First-principles data

TlGaF6(01-12) (No. 148) / band alignment in G0W0 (on r²SCAN's bands) / surface ionisation energy by G0W0 12.90 eV / surface electron affinity by G0W0 at the most stable face 6.74 eV
InSbO4(011) (No. 14) / band alignment in G0W0 (on r²SCAN's bands) / surface ionisation energy by G0W0 9.27 eV / surface electron affinity by G0W0 at the most stable face 6.04 eV